formula & space group & system & functional & remark & result \\
\hline
ordered BaTe$_{0.5}$Se$_{1.5}$ & Immm & - & r²SCAN + spin-orbit coupling & The undoped crystal's own electrons and holes change the coefficient by 10 μV/K or more up to 10²¹ per cm³ at 300 K, up to 10²¹ at 600 K and up to 10²¹ at 900 K, and the second set's often at heavier doping and lower temperature too. Those values, of which some even have their sign reversed, hang on the overlap, and on giving electrons and holes the same relaxation time. r2SCAN can close a real gap. HSE06 gives these bands no gap & c-axis electrical conductivity per relaxation time σ/τ of the undoped material at 600 K 0.40 ×10¹⁸ per Ω m s; c-axis electrical conductivity per relaxation time σ/τ of the undoped material at 900 K 0.42 ×10¹⁸ per Ω m s \\
BiRhIrO$_{6}$ & P4$_{2}$nm & - & DFT-HSE06 & - & size of the largest magnetic moment inside any iridium atomic sphere 0.48 μB; size of the largest magnetic moment inside any oxygen atomic sphere 0.11 μB \\
cesium tetrafluoroberyllate (Cs$_{2}$BeF$_{4}$) & Pnma & free holes & r²SCAN + spin-orbit coupling & The holes are so heavy that they may hop rather than move in bands, which the calculation assumes & Seebeck coefficient at 600 K and a carrier concentration of 1e+18 cm⁻³ 839 μV/K; Seebeck coefficient at 600 K and a carrier concentration of 1e+19 cm⁻³ 641 μV/K; Seebeck coefficient at 600 K and a carrier concentration of 1e+20 cm⁻³ 442 μV/K; Seebeck coefficient at 600 K and a carrier concentration of 1e+21 cm⁻³ 244 μV/K \\
(101) HfTa$_{4}$Si$_{3}$ surface & I4/mcm & 11.3 Å thin film & optB88-vdW & - & electronic DOS in a window of about ±0.2 eV centered on the Fermi energy 0.666 states/eV per atom \\
CdZn$_{2}$O$_{3}$ & P3m1 & at the lattice parameters of MgZn$_{2}$O$_{3}$ & TPSS & - & theoretical smallest direct gap 0.184 eV \\
CaBi$_{2}$Te$_{4}$ & R$\bar{3}$m & - & HSE06 + spin-orbit coupling & - & intrinsic Seebeck coefficient at 300 K with DOS scattering -246 μV/K; intrinsic Seebeck coefficient at 600 K with DOS scattering -148 μV/K; intrinsic Seebeck coefficient at 900 K with DOS scattering -103 μV/K \\
C$_{16}$H$_{20}$Cl$_{2}$CuN$_{8}$O$_{6}$ & P$\bar{1}$ & - & r²SCAN+rVV10 & - & elastic shear modulus 9.9 GPa; modulus of elasticity 25.3 GPa; Poisson ratio 0.28; ρ 1.90 g/cc; bulk modulus (K) 17.1 GPa; elastic anisotropy index Aᵁ 3.8 \\
(101) Ba$_{5}$InGa$_{2}$ surface & I4/mcm & outermost layer Ba, subsurface In and, on the other side, outermost layer Ga, subsurface Ba & DFT-r2SCAN & - & surface energy averaged over both terminations 0.47 J m⁻²; mean direction-averaged surface stress (tensile positive) 0.1 N/m \\
ordered Hg$_{0.5}$Cd$_{0.5}$Te$_{0.5}$S$_{0.5}$ & R3m & - & GW (G0W0 from HSE06) & - & theoretical band gap 0.50 eV \\
Ti$_{3}$Ru$_{2}$Os$_{2}$Sb$_{2}$ & R$\bar{3}$m & - & DFT-r2SCAN & - & volume per atom 18.7 Å³/atom \\
NaBeSb & P6$_{3}$/mmc & CB electrons & HSE06 + spin-orbit coupling & - & Seebeck coefficient at 900 K and a carrier concentration of 1e+18 cm⁻³ -726 μV/K; Seebeck coefficient at 900 K and a carrier concentration of 1e+19 cm⁻³ -532 μV/K; Seebeck coefficient at 900 K and a carrier concentration of 1e+20 cm⁻³ -336 μV/K; Seebeck coefficient at 900 K and a carrier concentration of 1e+21 cm⁻³ -156 μV/K \\
Ca$_{2}$Al$_{3}$Si$_{3}$O$_{13}$ & P2$_{1}$/m & - & DFT-r2SCAN & - & fully spin-polarised energy range at the top of the valence band 0.11 eV; CBM offset between the two spin channels 5.22 eV \\
NiPt$_{8}$Al$_{2}$ & C2/m & - & DFT-r2SCAN & - & elastic stiffness constant C$_{44}$ 102 GPa; elastic stiffness constant C$_{55}$ 50.3 GPa; elastic stiffness constant C$_{66}$ 94.5 GPa; elastic stiffness constant C$_{15}$ -16.3 GPa; elastic stiffness constant C$_{25}$ 5.8 GPa; elastic stiffness constant C$_{35}$ 15.5 GPa \\
ordered CdS$_{0.5}$Se$_{0.5}$ & Cm & - & DFT-HSE06 & - & avg. distance from Cd to its 4 NNs 2.606 angstrom \\
LaAsS & Pnma & - & DFT-r2SCAN & - & volume per atom 24.3 Å³/atom \\
Ba$_{2}$RuCuN & P4/mmm & - & r²SCAN+rVV10 & - & number of electrons in occupied 2p states per N atom 4.1; occupied N 2p band centre relative to E$_{F}$ -3.95 eV \\
hexagonal La2O3 & P-3m1 & C on O's site & DFT-HSE06 & the host may rearrange around C_O(+4); the host may rearrange around C_O(+2) & E(4+/2+) - E$_{VBM}$ 2.89 eV; E$_{CBM}$ - E(4+/2+) 2.41 eV \\
Sc$_{5}$IrNi$_{4}$ & P4/mmm & - & DFT-r2SCAN & - & a-axis lattice constant 3.157 angstrom; unit-cell parameter c 15.85 angstrom; ρ 6.850 g/cc; mean nearest-neighbour distance 2.733 angstrom; smallest interatomic separation 2.725 angstrom \\
CrV$_{2}$Se$_{4}$S$_{2}$ & P3m1 & - & r²SCAN + spin-orbit coupling & - & m$_{orb}$(Cr) for M ∥ c -0.047 μB \\
Er$_{6}$Cu$_{16}$Al$_{7}$ & Fm$\bar{3}$m & - & DFT-r2SCAN & - & λ$_{ep}$ 0.29; proportion of the total e-ph coupling strength λ carried by the three lowest-lying branches 9 %; critical temperature for superconductivity with the 4f electrons treated as nonmagnetic 0.00 K; SC transition temperature including gap anisotropy in the absence of 4f moments 0.00 K; γ (with electron-phonon mass enhancement) 35 mJ/(K² mol of formula units); density of states at the Fermi level for both spins 0.39 per eV per atom \\
CaFe2S4 & I4/m & - & GW (G0W0 from r²SCAN) & - & theoretical smallest direct gap 2.795 eV \\
MgGa$_{2}$ & Pbam & - & DFT-r2SCAN & - & mean Bader atomic volume of magnesium 6.8 Å3; mean Bader atomic volume of gallium 24.3 Å3 \\
Rb$_{2}$Ca$_{2}$Si$_{3}$O$_{9}$ & Pc & - & DFT-r2SCAN & signs depend on the cell's orientation & r$_{23}$^el 0.50 pm/V; r$_{33}$^el -0.32 pm/V; r$_{42}$^el 0.50 pm/V; r$_{21}$^el 0.00 pm/V; r$_{51}$^el -0.10 pm/V; r$_{53}$^el -0.08 pm/V \\
Ag$_{2}$F$_{5}$ & P$\bar{1}$ & neutral Ag vacancy (VAg), 2i site at (0.46, 0.78, 0.25), Ag-rich conditions & DFT-r2SCAN & - & formation enthalpy 4.07 eV \\